Q: What does DFT-r2SCAN give for Au8In2Sb in C2/m?
A: The number of electrons in occupied 5s states per Sb atom is 1.8, the occupied Sb 5s band center relative to the Fermi level is -9.46 eV, the number of electrons in occupied 5p states per Sb atom is 3.5 and the occupied Sb 5p band center relative to the Fermi level is -3.71 eV.

Task: estimate the r2SCAN + SOC result for holes in the valence band of α-Ga4GeO8 in C2/m (remark: The holes are so heavy that they may hop rather than move in bands, which the calculation assumes).
Answer: S (600 K, doping 1e+18 cm⁻³) 774 μV/K, S (600 K, doping 1e+19 cm⁻³) 575 μV/K, S (600 K, doping 1e+20 cm⁻³) 377 μV/K and S (600 K, doping 1e+21 cm⁻³) 180 μV/K

Task: estimate the r2SCAN+rVV10 result for amorphous Ta59Ba23Si18 oxide (remark: a learned potential made the glass).
Answer: harmonic heat capacity at 100 K 0.146 kJ/(kg K), harmonic heat capacity at 150 K 0.206 kJ/(kg K), harmonic heat capacity at 200 K 0.253 kJ/(kg K), harmonic heat capacity at 250 K 0.288 kJ/(kg K), harmonic heat capacity at 300 K 0.316 kJ/(kg K) and harmonic heat capacity at 400 K 0.353 kJ/(kg K)

Experimentally, HfS2 (C6) has a band gap of 1.96 eV (indirect).
Q: What does GW (G0W0 from r2SCAN) give for HfS2 (hafnium disulfide) in R-3m?
A: The computed band gap is 2.11 eV.

Q: What does r2SCAN+rVV10 give for Ca3Mn4Bi4Te in R-3m?
A: The modulus of rigidity is 24 GPa and the elastic modulus is 61 GPa.

Q: What does r2SCAN+U give for Ag2CoAlF7 in P-1?
A: The distance between the nearest aluminum and fluorine atoms is 1.80 Å, the distance between the nearest cobalt and fluorine atoms is 2.02 Å and the distance between the nearest silver and fluorine atoms is 2.36 Å.

Q: What does DFT-PBEsol give for K4NiP2S8 in P-1?
A: The volume per atom is 25.4 Å3/atom.

Task: estimate the DFT-r2SCAN result for CsCOF3 in P21/c.
Answer: computed max. energy gap near E_F 6.932 eV and computed gap between the highest occupied and lowest unoccupied levels 6.932 eV

Q: What does DFT-r2SCAN give for interstitial germanium (Ge_i) diffusion in ordered crystalline IGZO (+2 charge state)?
A: The migration barrier along [0 1 0] is 1.54 eV, the upper bound on the migration barrier in the (0 0 1) plane is 1.67 eV and the upper limit of the migration energy for three-dimensional diffusion is 3.84 eV.

Q: What does DFT-HSE06 give for Cu2CdSnTe2Se2 in Fmm2?
A: The computed minimum direct band gap is 0.49 eV.

Q: What does r2SCAN+rVV10 give for amorphous Si65Sr35 oxide (remark: a learned potential made the glass)?
A: The mass density is 3.22 g/cm3.

Q: What does DFT-r2SCAN give for Ta2VFe5B2 in P4/mbm?
A: The distance between the nearest iron and boron atoms is 2.08 Å, the distance between the nearest vanadium and iron atoms is 2.44 Å and the distance between the nearest tantalum and boron atoms is 2.47 Å.

Q: What does DFT-r2SCAN give for the (101) surface plane of Cd2OSe in I-42d (top layer a half layer of Cd, then Se)?
A: The azimuthally averaged tensile surface stress is 1.3 N/m.

Task: estimate the DFT-r2SCAN result for CsCe(CN2)2 in C2/c.
Answer: modulus of rigidity 9 GPa and elastic modulus 25 GPa

Task: estimate the r2SCAN+rVV10 result for Se-P glass (14 at.% P, balance Se) (remark: a learned potential made the glass; its conductivities tend to be high).
Answer: glass-limit thermal conductivity at 300 K from Cahill's formula 0.25 W m⁻¹ K⁻¹, high-T Cahill-Watson-Pohl minimum thermal conductivity 0.25 W m⁻¹ K⁻¹, longitudinal sound velocity v_l 2.13 km/s and shear wave speed 1.13 km/s

Task: estimate the DFT-r2SCAN result for La2PtAu3 in Pmm2.
Answer: volume per atom 24.1 Å3/atom

Task: estimate the DFT-r2SCAN result for Sc8CoPd2 in C2/m.
Answer: EFG V_zz (Co) -3.21 ×10²¹ V/m², η_Q(Co) 0.29, Co quadrupolar coupling constant C_Q (absolute value) 32.6 MHz, frequency of the uppermost Co NQR line 6.93 MHz, EFG V_zz (Pd) -7.75 ×10²¹ V/m² and η_Q(Pd) 0.47

Q: What does DFT-PBEsol give for CdNi5 in Cmmm (remark: without LO-TO splitting)?
A: The highest Γ-point phonon frequency is 272 1/cm.

Q: What does DFT-r2SCAN give for Ag7Zn3Ga2 in Fmmm?
A: The volume per atom is 16.3 Å3/atom.

Task: estimate the DFT-HSE06 result for PtC10N2H8Cl2F2 in P-1.
Answer: computed band gap 3.68 eV

Q: What does r2SCAN+rVV10 give for HgCdTeS in R3m?
A: The imaginary part of the dielectric constant due to interband transitions at 0.5 eV is 2.2, the imaginary part of the dielectric constant due to interband transitions at 0.75 eV is 1.7, the imaginary part of the dielectric constant due to interband transitions at 1 eV is 1.7, the imaginary part of the dielectric constant due to interband transitions at 1.25 eV is 1.8, the imaginary part of the dielectric constant due to interband transitions at 1.5 eV is 1.8 and the imaginary part of the dielectric constant due to interband transitions at 2 eV is 3.1.

Q: What does r2SCAN shifted to the HSE06 gap give for CaMg2Ga2N4 in Cm?
A: The static refractive index n(0) is 2.24, the optical dielectric constant is 5.04, the n at 589 nm is 2.35, the optical anisotropy Δn in the long-wavelength limit is 0.057, the Δn at 589 nm is 0.076 and the Abbe number V_d is 14.

Task: estimate the r2SCAN with HSE06 band edges result for O on N's site in Mg2GaSbN4 in Pmn21 (site 2a at 0 0.34 0.13, in equilibrium with the phases into which the crystal would decompose) (remark: further charges may be stable).
Answer: formation energy in the -1 charge state with the Fermi level at the valence band maximum 4.90 eV

Q: What does r2SCAN+rVV10 give for Na3TmCl6 in R-3 (remark: 4f levels left out)?
A: The energy above the ground-state hull is 12 meV atom⁻¹ and the ρ is 2.95 g/cm3.